Simulation summary

compound & symmetry & system & method & remark & result \\
\hline
B$_{3}$As$_{2}$N & Cmc2$_{1}$, No. 36 & - & GFN1-xTB (tight binding) & - & reciprocal of the direction-averaged inverse hole effective mass 0.550 m0; Hill shear modulus 175.7 GPa; aggregate Young's modulus Y (VRH) 410.3 GPa; highest zone-center phonon frequency of the computed cell 872.2 cm^-1; ΔH$_{mix}$ relative to BN (P63mc) and BAs (P63mc) 276.8 meV per atom; ν$_{H}$ 0.167 \\
Cu$_{3}$AgSn$_{5}$ & I$\bar{4}$m2, No. 119 & - & r²SCAN & - & ρ$_{calc}$ 7.819 g cm⁻³; average nearest-neighbor distance ⟨d$_{NN}$⟩ 2.703 angstrom; unit cell dimension a 4.477 angstrom; c lattice constant 18.90 angstrom; average distance from the Sn site to its first coordination shell 2.897 angstrom \\
Zr$_{3}$IrPt$_{2}$Zn$_{3}$ & P$\bar{6}$2m, No. 189 & - & r²SCAN & - & shear modulus of elasticity 33.5 GPa; E 93.0 GPa; Poisson's ratio 0.39; ρ$_{calc}$ 11.3 g cm⁻³; modulus of hydrostatic compression 113 GPa; universal anisotropy 9.2 \\
C15 HoRh$_{2}$ & - & - & r²SCAN & - & interband imaginary permittivity ε″ at 3 eV 15; interband imaginary permittivity ε″ at 5 eV 7.6 \\
CaAl$_{12}$Si$_{4}$O$_{27}$ & P$\bar{3}$, No. 147 & (11$\bar{2}$2) facet, top layer O (out of 3 O), then half a plane of O, 2 O (out of 3 O) and O & r²SCAN & - & Δz of surface O (positive away from the slab center) -0.03 angstrom \\
SiP$_{2}$O$_{7}$ & P6$_{3}$/m, No. 176 & - & r2SCAN with HSE06 band edges & only lower bounds & p-type Fermi-level pinning energy relative to the valence band maximum 1.17 eV \\
SnSSe & P6$_{3}$mc, No. 186 & two-dimensional (2D) nanosheet, 3L & rev-vdW-DF2 & doubtful & surface ionisation energy 6.52 eV \\
Ba$_{2}$ZnGa & R3m, No. 160 & - & r2SCAN+rVV10 & - & average partial charge on barium by Bader partitioning 0.87 e; average partial charge on zinc by Bader partitioning -0.54 e; average partial charge on gallium by Bader partitioning -1.02 e \\